MnPd3Al2 (space group P4/mmm, No. 123) | r2SCAN meta-GGA | reflectance at a wavelength of 450 nm: 47 % | reflectance at a wavelength of 550 nm: 55 % | reflectance at a wavelength of 633 nm: 55 % | reflectance at a wavelength of 650 nm: 57 %
ordered Hf0.5Zr0.5O2 (space group P21, No. 4), As_O, 2a site, fractional coordinates 0.43, 0.14, 0.37, growth limit where the defect forms most readily | r²SCAN with HSE06 band edges (remark: further charges may be stable) | formation energy at the VBM for charge state +3: -3.04 eV | formation energy at the VBM for charge state +2: -0.48 eV | formation energy at the VBM for charge state +1: 1.97 eV | formation energy at the VBM for charge state 0: 5.09 eV | formation energy at the VBM for charge state -1: 8.37 eV
barium tetraborate (BaB4O7) (space group Pmn21, No. 31) | r2SCAN meta-GGA | stiffness coefficient c11: 313 GPa | stiffness coefficient c12: 104 GPa | stiffness coefficient c13: 83.8 GPa | stiffness coefficient c22: 347 GPa | stiffness coefficient c23: 72.9 GPa | stiffness coefficient c33: 342 GPa
As2Te3O11 (space group P-1, No. 2), free holes | r²SCAN with spin–orbit coupling | 900 K Seebeck coefficient when doped to 1e+18 carriers per cubic centimeter: 774 uV/K | 900 K Seebeck coefficient when doped to 1e+19 carriers per cubic centimeter: 576 uV/K | 900 K Seebeck coefficient when doped to 1e+20 carriers per cubic centimeter: 378 uV/K | 900 K Seebeck coefficient when doped to 1e+21 carriers per cubic centimeter: 184 uV/K
VO (space group R-3m), started as R-3m | r²SCAN+SOC | N(E) within ~0.4 eV of EF: 0.642 states/eV per atom
Nb4NiP (space group P4/mcc, No. 124) | r2SCAN meta-GGA | dNN(Ni–Ni): 2.48 Å | dNN(P–P): 2.48 Å | dNN(Nb–P): 2.61 Å
C2H9NO6P2 (space group P-1) | r²SCAN+rVV10 | electron m* at 27° relative to [1−1−1]: 0.64 m_0 | conduction-band effective mass at 22° from the a axis: 0.80 m_0 | electron m* at 10° relative to [1−11]: 0.92 m_0
ZrSiO4 (space group I41/amd), N on O's site next to Y on Zr's site | HSE06 hybrid DFT (remark: N_O–Y_Zr(+4) may not be converged; the host may rearrange around N_O–Y_Zr(+4); N_O(+5) can rearrange into a lower defect; N_O(+5) may not be converged; the host may rearrange around N_O(+5)) | pairing energy (energy released on pairing) for p-type limit, EF = Ev: 1.57 eV